Calculated properties

| Compound | Space group | Method | Remark | HSE06 mean altermagnetic band splitting [eV] |
|---|---|---|---|---|
| NaYMnWO6 | P2_1, #4 | a test of r2SCAN's magnetic order (no splitting calculated) | not an altermagnet | 0.000 |